Calculated properties

Task: estimate the r²SCAN result for nickel oxide (Ni3O4) in Fd-3m.
Answer: net magnetic moment 0.00 μB per formula unit

Task: estimate the r²SCAN result for scandium vanadium cobalt boride (ScVCoB6) in Pmma.
Answer: net magnetic moment 0.00 μB per formula unit

Q: What does r²SCAN give for wolframite-type ZnWO4?
A: The net magnetic moment is 0.00 μB per formula unit.

Task: estimate the r²SCAN result for MgAuIn intermetallic in P4_2/mmc.
Answer: net magnetic moment 0.00 μB per formula unit

Q: What does HSE06+D3 give for InGaSeS2 in Cmc21?
A: The net magnetic moment is 0.00 μB per formula unit.

Task: estimate the r2SCAN+rVV10 result for AgAu2SI in P2_1.
Answer: net magnetic moment 0.00 μB per formula unit

Q: What does r2SCAN+rVV10 give for MgScSbO5 in P4_2/mmc?
A: The net magnetic moment is 0.00 μB per formula unit.

Task: estimate the GGA-PBE result for manganese nickel germanide (Mn2Ni3Ge) in I4/mmm.
Answer: net magnetic moment 3.83 μB per formula unit

Q: What does SCAN+rVV10 give for Ca2Cu2Cr2TeS5 in Pm (remark: another spin order may be lower)?
A: The net magnetic moment is 6.0 μB per formula unit.

Task: estimate the r²SCAN result for copper nickel oxide (Cu2NiO2) in C2/c.
Answer: net magnetic moment 0.00 μB per formula unit

Task: estimate the r2SCAN+rVV10 result for La4SbTe2 in I-42d.
Answer: net magnetic moment 0.00 μB per formula unit

Q: What does r²SCAN give for Hf9HgSn2 intermetallic in P4/mmm?
A: The net magnetic moment is 0.00 μB per formula unit.